DFT results

1. RaTl2Po2 in R-3m: r2SCAN+rVV10 calculated smallest direct gap including spin–orbit coupling (SOC) 0.96 eV